Computed values

crystal  space group  system  method  result
intermetallic YRhIn4Ga  No. 123  -  r²SCAN  spectral width of the hyperbolic regime 0.00 eV; average interband dielectric loss factor ε″ over the 800–2500 nm band 33
Ca2MnTiO6  P21/c  -  HSE  calculated minimum direct energy gap 3.15 eV
cobalt zinc gallium germanide (Co2ZnGa4Ge)  No. 2  (-111) surface plane, spin-unpolarized  r2SCAN+rVV10  specific surface energy 1.3 J m⁻²
Cs4Mo5O15(P2O7)  No. 20  -  r²SCAN  calculated minimum direct energy gap 3.68 eV
sodium tantalum vanadium sulfide (Na2TaVS4)  No. 189  -  GGA-PBEsol  lowest photon energy hν with α ≥ 10 μm⁻¹ 1.301 eV; reflectance at 589 nm 39.13 %; n(589 nm) 2.799; n(193 nm) 2.043; extinction coefficient k at 193 nm 1.781
Ag(111)/single-layer Bi2Se3 junction  -  -  r2SCAN+rVV10  work of adhesion W_adh for rigid separation 0.761 J m⁻²; sheet-to-surface distance 2.56 Å; WF of the contact 4.59 eV
intermetallic BaAgAu2Zn  No. 119  -  r²SCAN  formation energy -0.5 eV/atom
intermetallic Zr6Co23  No. 225  -  r²SCAN  rms atomic displacement of zirconium per Cartesian direction at 0 K 0.037 Å; rms atomic displacement of cobalt per Cartesian direction at 0 K 0.039 Å
weberite-type Ag2NiAlF7  -  -  r2SCAN+U  C44 40.9 GPa; C55 29.3 GPa; C66 21.3 GPa
cesium actinium plutonium sulfide (Cs3AcPu2S6)  No. 12  -  r2SCAN+rVV10  NN Pu–S separation 2.84 Å; NN Ac–S separation 2.98 Å; NN Cs–S separation 3.44 Å
Ba2GeO2S2  No. 11  electrons  HSE06+SOC  thermoelectric power at room temperature and a carrier density of 1e+18 cm⁻³ -440 μV K⁻¹; thermoelectric power at room temperature and a carrier density of 1e+19 cm⁻³ -246 μV K⁻¹; thermoelectric power at room temperature and a carrier density of 1e+20 cm⁻³ -89 μV K⁻¹; thermoelectric power at room temperature and a carrier density of 1e+21 cm⁻³ -32 μV K⁻¹
ordered YAuGe0.5Si0.5  No. 156  -  r²SCAN  imaginary part of the dielectric constant due to interband transitions at 0.5 eV 6.6; imaginary part of the dielectric constant due to interband transitions at 0.75 eV 8.7; imaginary part of the dielectric constant due to interband transitions at 1 eV 11; imaginary part of the dielectric constant due to interband transitions at 1.25 eV 28; imaginary part of the dielectric constant due to interband transitions at 1.5 eV 38; imaginary part of the dielectric constant due to interband transitions at 2 eV 27